MnGeI4 (C2/m) by r2SCAN+U+rVV10 -> electron mass within layers 0.33 m_e, electron density of states mass 0.61 m_e, effective density of conduction states at 300 K 1.2e+19 per cm³, distance to the next conduction band of its spin 0.10 eV, hole mass 0.93 m_e, hole mass within layers 0.81 m_e
PoSeS (P21/m) by r2SCAN+rVV10 -> electron mass within layers 0.12 m_e, electron density of states mass 0.17 m_e, effective density of conduction states at 300 K 1.8e+18 per cm³, distance to the next conduction band 0.97 eV, hole mass 0.63 m_e, hole mass within layers 0.65 m_e
triclinic YPSe2S2 (No. 2) by r2SCAN+rVV10 -> electron mass within layers 0.61 m_e, electron density of states mass 1.7 m_e, effective density of conduction states at 300 K 5.7e+19 per cm³, distance to the next conduction band 0.59 eV, hole mass 1.2 m_e, hole mass within layers 0.93 m_e
monoclinic KSbI4 (No. 12) by r2SCAN+rVV10 -> electron mass within layers 0.48 m_e, electron density of states mass 3.2 m_e, effective density of conduction states at 300 K 1.4e+20 per cm³, distance to the next conduction band 0.37 eV, hole mass 0.78 m_e, hole mass within layers 0.86 m_e
orthorhombic SnO (No. 64) by r2SCAN+rVV10 -> electron mass within layers 0.27 m_e, electron density of states mass 0.91 m_e, effective density of conduction states at 300 K 2.2e+19 per cm³, distance to the next conduction band 0.78 eV, hole mass 0.80 m_e, hole mass within layers 2.7 m_e
monoclinic RhTeCl (No. 12) by r2SCAN+rVV10 -> electron mass within layers 0.47 m_e, electron density of states mass 1.9 m_e, effective density of conduction states at 300 K 6.4e+19 per cm³, distance to the next conduction band 0.36 eV, hole mass 1.5 m_e, hole mass within layers 1.8 m_e